Calculated properties

crystal; symmetry; theory; N_5d(E_F) of Ba in states/(eV·Ba atom); N_5s(E_F) of In in states/(eV·In atom); N_5p(E_F) of In in states/(eV·In atom); N_6s(E_F) of Bi in states/(eV·Bi atom); N_6p(E_F) of Bi in states/(eV·Bi atom)
orthorhombic Bi2In9Ba3; Immm; r2SCAN; 0.37; 0.081; 0.33; 0.060; 0.46